We ran r2SCAN on Ba2Be2HfO6 [R-3m] and found that its formation energy is -3.23 eV per atom.
When MgHfZr [I4mm] is calculated with r2SCAN, the formation energy is 0.01 eV per atom.
When low-temperature argyrodite Ag$_8$SnSe$_6$ is calculated with PBE (remark: it relaxed far from the starting structure), the formation energy is -0.15 eV per atom. Measurements on it find a formation enthalpy of -320.4 kJ/mol (298 K, EMF).
When EuMnAlIn2 [P4/mmm] is calculated with PBEsol, the formation energy is -0.12 eV per atom.
When HfRuGe$_2$ [Pbam] is calculated with PBEsol, the formation energy is -0.62 eV per atom.
We ran r²SCAN+SOC on Ba$_4$Mg$_3$Li [P4/mmm] and found that its formation energy is -0.04 eV per atom.
When Mg2Co3In [Cmmm] is calculated with PBEsol, the formation energy is 0.18 eV per atom.
When Ni$_2$RhIr [Cm] is calculated with r2SCAN, the formation energy is 0.03 eV per atom.
We ran r²SCAN+rVV10 on MgAg$_2$SiS$_4$ [I-4] and found that its formation energy is -0.82 eV per atom.
When Ta$_3$Ti$_3$Ge$_2$ [R32] (SL with (m, n) = (1, 1)) is calculated with r2SCAN, the formation energy is -0.31 eV per atom.
When C$_{16}$H$_{14}$Br$_2$S$_2$ [P1] is calculated with r²SCAN+rVV10, the formation energy is 0.00 eV per atom.
When Hf$_2$ZrNiPt$_2$Al$_3$ [Amm2] is calculated with r2SCAN, the formation energy is -0.97 eV per atom.